When GaNiMo₂ (F4̄3m) (lattice fixed to that of Fe₂NiGa) is calculated with PET-OMat-S (machine-learned potential), the lowest zone-center optical phonon frequency (negative if imaginary) is 224.9 cm⁻¹.